Simulation summary

Calculations on SrH2 (space group P4/nmm) (temperature: 300, doping: 20) with a relaxation time of 10 fs in r2SCAN with spin-orbit coupling yield a peak power factor with electrons at 300 K for 10 fs of 11.7 μW/(cm K²) and a peak power factor with holes at 300 K for 10 fs of 5.5 μW/(cm K²).

With a relaxation time of 10 fs in r2SCAN with spin-orbit coupling, we obtain for rock-salt LaP (temperature: 300, doping: 20) a peak power factor with electrons at 300 K for 10 fs of 7.8 μW/(cm K²) and a peak power factor with holes at 300 K for 10 fs of 12.3 μW/(cm K²).